DFT results

compound; symmetry; functional; magnetocrystalline anisotropy coefficient [MJ/m³]; magnetic anisotropy energy (MAE) [meV per magnetic atom]
Fe2RuGaC; P4/mmm; r2SCAN + SOC; 2.39; 0.44